Calculated properties

rev-vdW-DF2 run on PPt5Sn in P4/mmm finished: density of states within about 0.4 eV of the Fermi level = 0.373 states/eV per atom
r2SCAN+rVV10 run on Cu3IrSc4 in P4/mmm finished: density of states within about 0.4 eV of the Fermi level = 0.630 states/eV per atom
GGA-PBEsol run on Co7Ge6Hf4 in Im-3m, point defect Nb_Hf, 1 of 8 replaced finished: density of states within about 0.4 eV of the Fermi level = 0.564 states/eV per atom, spin polarisation near the Fermi level = 4.15 %, net spin moment of the cell = 1.145 μB, largest spin moment on one atom = 0.171 μB
HISS run on Ge3LaOs in I4mm, point defect Sn_Ge (6-fold site), 16.7% Sn doping finished: density of states within about 0.4 eV of the Fermi level = 0.284 states/eV per atom
LDA run on Ca2RhIr3Sn4 in C222, As substituting for Sn (site 2 of 3), 1 in 12 finished: density of states within about 0.4 eV of the Fermi level = 0.507 states/eV per atom
r2SCAN+SOC run on CsCl-type AgLa in Pm-3m, point defect In_Ag, 1 of 16 replaced finished: density of states within about 0.4 eV of the Fermi level = 0.979 states/eV per atom
HISS run on CuGa2LaPt4 in R-3m, point defect Zn_Ga, 1 of 8 replaced finished: density of states within about 0.4 eV of the Fermi level = 0.326 states/eV per atom
GGA-PBEsol run on Ba7In3O2 in Cmmm finished: density of states within about 0.4 eV of the Fermi level = 0.619 states/eV per atom, shear modulus (Hill average) = 19.26 GPa, Young's modulus (Hill average) = 48.62 GPa, Poisson's ratio (Hill average) = 0.262, longitudinal speed of sound in a polycrystal = 3.208 km/s, transverse speed of sound in a polycrystal = 1.821 km/s
SCAN run on AuLaNi2Y in Amm2, 1/1 SL finished: density of states within about 0.4 eV of the Fermi level = 0.723 states/eV per atom
GGA-PBEsol run on purple plague (AuAl2) in Fm-3m, Ti substituting for Au, 1 in 8 finished: density of states within about 0.4 eV of the Fermi level = 0.354 states/eV per atom
SCAN+rVV10 run on Co3N in P6_322 finished: density of states within about 0.4 eV of the Fermi level = 0.918 states/eV per atom, spin polarisation near the Fermi level = -62.34 %, largest spin moment on one atom = 1.254 μB
LDA run on Ga7LaZn5 in C2, point defect V_Zn⁰ (next to 7 Ga and 3 Zn), 26 atoms per supercell finished: density of states within about 0.4 eV of the Fermi level = 0.347 states/eV per atom
HSE run on infinite-layer CaCuO2, point defect O_i⁰, 32 atoms per supercell finished: density of states within about 0.4 eV of the Fermi level = 0.137 states/eV per atom
HSE run on Ni3AgAl4 in P4/mmm, neutral Al-on-Ag antisite, 32-atom cell finished: density of states within about 0.4 eV of the Fermi level = 0.224 states/eV per atom
r2SCAN+SOC run on IrLa4PdTe2 in P2/m, point defect C_i⁰, 32 atoms per supercell finished: density of states within about 0.4 eV of the Fermi level = 0.548 states/eV per atom
HSE03 run on GaHf4O8 in F-43m, (001) in-plane biaxial strain of -1% finished: density of states within about 0.4 eV of the Fermi level = 0.210 states/eV per atom, energy relative to the unstrained cell = 1.218 meV/atom, mean in-plane stress, positive in tension = -1.117 GPa